Calculated properties

r2SCAN+U run on CrV2O7 in C2 finished: D_calc = 3.47 g cm⁻³
PBE+D3 run on SbGaSe2S, two-dimensional structure, 2L, parallel orientation, Se eclipsing Se (remark: doubtful: it includes the strain energy of another functional's geometry) finished: binding energy per unit area between the two layers = 0.301 J m-2